When a film of orthorhombic FeAl3Si2(001) on tetragonal LaOBr(001) is calculated with r²SCAN+rVV10 (remark: this method failed a lab check: work of separation), the interfacial work of separation is 0.292 J m-2.